Simulation summary

Fe₂PtPd₃Ir₂ (Pmmm) | DFT (PBEsol) | volume of the unit cell (Z = 1) 110.8 Å³
UPtGa₅ (P4/mmm) | DFT (r2SCAN) | volume of the unit cell (7 atoms) 128.7 Å³ | volume per atom 18.39 Å³
GaAlAs₂ (R3m) | DFT-LDA | volume of the unit cell (hexagonal axes) 534.4 Å³ | number of formula units Z 6
Y₃Cu₄Ge₄ (Immm) | DFT (PBEsol) | volume of the unit cell (22 atoms) 375.1 Å³
Pd₅PbSe₂ (I4/mmm) | DFT (r2SCAN) | volume of the unit cell 306.9 Å³ | number of atoms in the cell 16
tolovkite (IrSbS) | PET-OMAD-S (machine-learned potential) | volume of the unit cell (12 atoms) 218.7 Å³
Ti₂WCr₃ (P4/mmm) | MACE-MPA-0 (machine-learned potential) | volume of the unit cell (6 atoms) 84.42 Å³
Ni₂TeO₆ (P3̄1m) | r2SCAN+rVV10 | volume of the unit cell 86.31 Å³ | number of atoms in the cell 9 | volume per atom 9.590 Å³
ordered Mg₀.₂₅Zn₀.₇₅O (Imm2) | DFT (PBEsol) | volume of the unit cell 179.9 Å³ | number of atoms in the cell 16
InBNP (Pmc2₁) | DFT (PBEsol) | volume of the unit cell (Z = 2) 109.1 Å³ | volume per atom 13.64 Å³
IrRh3 (I4/mmm) | DFT (PBEsol) | volume of the unit cell (Z = 2) 109.0 Å³
SiGa (I-4m2) | PET-OMAD-S (machine-learned potential) | volume of the unit cell (4 atoms) 66.27 Å³
TaNbO3F3 (R3m) | DFT (PBEsol) | volume of the unit cell (hexagonal axes) 372.2 Å³ | number of formula units Z 3 | volume per atom 15.51 Å³
Ni5Sb (Cmme) | DFT (r2SCAN) | volume of the unit cell (24 atoms) 285.4 Å³
Y5Bi3Br6 (P31m) | DFT (PBE) | volume of the unit cell (Z = 1) 521.6 Å³
YNiAl₅ (P4/mmm) | DFT (PBEsol) | volume of the unit cell 118.7 Å³ | number of atoms in the cell 7